r2SCAN+rVV10 run on Ag1 Br1 O1 Pb1 (space group P4/nmm) finished: unit cell volume = 177.0 Å³, number of atoms in the cell = 8
HSE06 run on Mo1 O6 Sc2 (space group P42/mnm) finished: unit cell volume (18 atoms) = 208.6 Å³